| compound | symmetry | theory | result |
|---|---|---|---|
| cadmium zinc oxide (CdZnO2) | R3m, rhombohedral | MACE-MPA-0 (machine-learned potential) | conventional cell volume (hexagonal axes) 174.8 Å³; number of formula units Z 3 |
| barium calcium zinc fluoride (BaCaZnF6) | Imma, orthorhombic | r²SCAN | conventional cell volume 527.8 Å³; number of atoms in the cell 36; volume per atom 14.66 Å³ |
| Ge6HfSe8 | R-3, rhombohedral | r2SCAN+rVV10 | conventional cell volume (hexagonal axes, Z = 3) 1171 Å³ |
| L12 Fe3Pt | Pm-3m, cubic | PET-OMATPES (a learned potential that was trained on r2SCAN), at its own relaxed structure and not DFT's | conventional cell volume 52.40 Å³; number of atoms in the cell 4 |
| manganese gallium molybdenum oxide (MnGa2MoO6) | C2/c, monoclinic | r2SCAN+U | conventional cell volume 469.2 Å³; number of atoms in the cell 40; volume per atom 11.73 Å³ |
| tantalum titanium carbide (TaTi4C5) | R-3m, rhombohedral | GGA-PBEsol | conventional cell volume (hexagonal axes) 304.2 Å³; number of atoms in the cell 30; volume per atom 10.14 Å³ |
| YAu4P2F | Pm, monoclinic | r2SCAN+rVV10 | conventional cell volume 1305 Å³; number of atoms in the cell 72; volume per atom 18.12 Å³ |
| ordered CdSe0.5Te0.5 | R3m, rhombohedral | Stillinger-Weber (force field) | conventional cell volume (hexagonal axes) 1475 Å³; number of atoms in the cell 48 |
| AuIn intermetallic | P3m1, trigonal | PW91 | conventional cell volume 96.91 Å³; number of atoms in the cell 4 |
| MgGe2O5 | Pbam, orthorhombic | r²SCAN | conventional cell volume 322.6 Å³; number of formula units Z 4; volume per atom 10.08 Å³ |
| cubic Laves phase LuIr2 | - | WC | conventional cell volume 411.7 Å³; number of formula units Z 8; volume per atom 17.16 Å³ |
| CsBaBr3 | Pnma | HISS | conventional cell volume 836.9 Å³; number of formula units Z 4 |